DFT results

At the GGA-PBEsol level, orthorhombic Au4In7Sb in Amm2, No. 38 shows a cell volume V of 567.6 Å³ and a number of formula units Z of 2.